{"compound": "WAlB4", "space_group": "Immm", "method": "r²SCAN", "formation energy [eV atom⁻¹]": -0.11}